First-principles data

1. CoF2 in Pa-3: r2SCAN+U and HSE06 highest polar longitudinal frequency 511 cm-1
2. NaLiMoO4 in Cmcm, #63: DFT-r2SCAN formation energy -2.25 eV/atom
3. C15H15NO4S in P-1, #2: r2SCAN+rVV10 electron mass (at 21° from [101]) 5.4 m_e, electron mass (at 17° from b) 13 m_e
4. C4H15N5O5S in P-1, #2: r2SCAN + SOC valence spin splitting 0.00 meV, valence spin splitting coefficient α 0.00 eV Å, conduction spin splitting 0.00 meV, conduction spin splitting coefficient α 0.00 eV Å
5. KHg5Cl11 in C2/m, #12: r2SCAN+rVV10 nearest neighbours (Hg–Cl) 2.32 Å, nearest neighbours (K–Cl) 3.21 Å
6. Sc6Cu7Zn16 in Fm-3m: DFT-r2SCAN interband ε2 (3 eV) 9.0, interband ε2 (5 eV) 11
7. PbTcO4I in C2/m: r2SCAN+rVV10 electron density of states mass 5.4 m_e, effective density of conduction states at 300 K 3.2e+20 per cm³, distance to the next conduction band 0.07 eV, hole mass 1.0 m_e, hole density of states mass 5.0 m_e, effective density of valence states at 300 K 2.8e+20 per cm³
8. La2Pt in C2/m, #12: DFT-r2SCAN net spin moment (with spin-orbit coupling) 0.49 μB per formula unit
9. Ti2Ta4N3 in Cm: DFT-PBEsol volume 12.7 Å³/atom
10. PNO2F6 in C2/m: r2SCAN+rVV10 formation energy -2.00 eV/atom
11. Fe(N2H4)(PO4) in Pccn, #56: DFT-r2SCAN electrons per atom (filled shells, N 2p) 3.8, band centre from the valence band top (filled shells, N 2p) -5.89 eV, electrons per atom (filled shells, H 1s) 0.4, band centre from the valence band top (filled shells, H 1s) -7.05 eV
12. AlB6N4P3 in R3m, #160, under biaxial strain of +3% in the (0001) plane: DFT-PBEsol lowest optical phonon at the zone centre (negative if imaginary) 100.4 cm⁻¹
13. ScAl6GaAs8 in P3m1, #156: WC hole mass (harmonic mean over directions) 0.282 m_e
14. Sc8SbTe3 in Pm, #6: DFT-r2SCAN bulk modulus 73 GPa
15. Hf3ZrC4 in Pm-3m, #221: DFT-r2SCAN formation energy -1.07 eV/atom
16. LiSiBO4 in I-4: DFT-HSE06 theoretical least direct gap 9.06 eV, density 2.76 g/cm³, energy above competing phases -2 meV/atom